DFT results

compound	symmetry	theory	result	expt.
ZrSi$_{64}$	P-43m	r²SCAN	vibrational entropy (50 K) 52 J/(mol K); vibrational entropy (100 K) 266 J/(mol K); vibrational entropy (200 K) 793 J/(mol K); vibrational entropy (298 K) 1261 J/(mol K); vibrational entropy (600 K) 2268 J/(mol K); vibrational entropy (1000 K) 3062 J/(mol K)	-
La$_{2}$ReO$_{5}$	I4/m	r²SCAN	isochoric heat capacity (50 K) 32.0 J/(mol K); isochoric heat capacity (100 K) 76.8 J/(mol K); isochoric heat capacity (200 K) 135.2 J/(mol K); isochoric heat capacity (298 K) 162.4 J/(mol K); isochoric heat capacity (600 K) 188.0 J/(mol K); isochoric heat capacity (1000 K) 195.2 J/(mol K)	-
CaAuAl	Pnma	r²SCAN	isochoric heat capacity (50 K) 24.9 J/(mol K); isochoric heat capacity (100 K) 48.9 J/(mol K); isochoric heat capacity (200 K) 66.0 J/(mol K); isochoric heat capacity (298 K) 70.8 J/(mol K); isochoric heat capacity (600 K) 73.8 J/(mol K); isochoric heat capacity (1000 K) 74.4 J/(mol K)	-
CoRuAl$_{2}$	P4/mmm	r²SCAN	energy above hull 9 meV/atom; cohesive energy 5.18 eV/atom; states at Fermi level 0.40 per eV per atom; unenhanced Sommerfeld coefficient 3.76 mJ/(mol K²); density 7.13 g/cm³	-
CaLaRh2Ga4	Amm2	r²SCAN	energy above hull 37 meV/atom; cohesive energy 4.29 eV/atom; states at Fermi level 0.45 per eV per atom; unenhanced Sommerfeld coefficient 8.40 mJ/(mol K²); density 7.05 g/cm³	-
HfNb$_{3}$	Immm	r²SCAN	energy above hull 45 meV/atom; cohesive energy 6.37 eV/atom; states at Fermi level 1.42 per eV per atom; unenhanced Sommerfeld coefficient 13.36 mJ/(mol K²); density 10.01 g/cm³; formation energy with spin-orbit coupling 0.042 eV/atom	-
Na$_{3}$MnPu$_{3}$S$_{8}$	R-3m	r²SCAN	energy above hull 34 meV/atom; cohesive energy 4.33 eV/atom; states at Fermi level 0.60 per eV per atom; unenhanced Sommerfeld coefficient 21.0 mJ/(mol K²); density 5.16 g/cm³; formation energy with spin-orbit coupling -1.680 eV/atom	-
BiPdSbO$_{6}$	P-31c	r²SCAN	isochoric heat capacity (50 K) 31.5 J/(mol K); isochoric heat capacity (100 K) 72.0 J/(mol K); isochoric heat capacity (200 K) 133.2 J/(mol K); isochoric heat capacity (298 K) 170.1 J/(mol K); isochoric heat capacity (600 K) 207.9 J/(mol K); isochoric heat capacity (1000 K) 217.8 J/(mol K)	-
Ca$_{2}$SnP	Cmcm	r²SCAN+rVV10	energy above hull 110 meV/atom; cohesive energy 3.81 eV/atom; states at Fermi level 0.23 per eV per atom; unenhanced Sommerfeld coefficient 2.12 mJ/(mol K²); density 3.40 g/cm³; formation energy with spin-orbit coupling -0.951 eV/atom	-
orthorhombic Np	-	PBEsol with spin–orbit coupling	superconducting gap 0.019 meV; London penetration depth 110 nm; coherence length 910 nm; Sommerfeld coefficient with phonon enhancement 7.4 mJ/(K² mol of formula units); states of both spins at Fermi level 2.30 per eV per atom; plasma energy 2.0 eV	Sommerfeld coefficient = 14.2 mJ/(mol K²)
In$_{3}$NPAs	Imm2	r²SCAN	lowest optical phonon at the zone centre (negative if imaginary) 50.08 cm⁻¹; mean linear thermal expansion coefficient at 300 K 4.715 10⁻⁶/K; mean Grüneisen parameter at 300 K 0.685; heat capacity at constant pressure at 300 K 134.76 J/(mol K); entropy at 298.15 K 192.06 J/(mol K)	-
Ti$_{6}$Ni$_{2}$N	C2/m	PBEsol+DMFT	electronic heat capacity coefficient γ 24.768 mJ/(mol K²)	-
K$_{2}$Cr$_{2}$TiTe$_{6}$	C2/m	r²SCAN+rVV10	energy above hull 17 meV/atom; cohesive energy 3.46 eV/atom; states at Fermi level 0.08 per eV per atom; unenhanced Sommerfeld coefficient 2.1 mJ/(mol K²); density 4.85 g/cm³; formation energy with spin-orbit coupling -0.795 eV/atom	-
B2 NiAl	Pm-3m	PBEsol+DMFT	electronic heat capacity coefficient γ 1.990 mJ/(mol K²)	-
V$_{2}$Sn$_{3}$Te$_{10}$	C2/m	PBEsol+DMFT	electronic heat capacity coefficient γ 74.30 mJ/(mol K²)	-
KIn(TeO$_{3}$)$_{2}$	Pnma	r²SCAN	isochoric heat capacity (50 K) 54 J/(mol K); isochoric heat capacity (100 K) 110 J/(mol K); isochoric heat capacity (200 K) 170 J/(mol K); isochoric heat capacity (298 K) 200 J/(mol K); isochoric heat capacity (600 K) 233 J/(mol K); isochoric heat capacity (1000 K) 243 J/(mol K)	-